Computed values

crystal & space group & functional & log-log slope of magnetic moment versus volume & bulk modulus (K) [GPa] \\
\hline
cubic Nb-V compound Nb$_3$V & Fm$\bar{3}$m & r2SCAN & 2.77 & 155 \\
tetragonal titanium gallium nitride Ti$_6$Ga$_2$N & I4/mmm & r2SCAN & 3.72 & 144 \\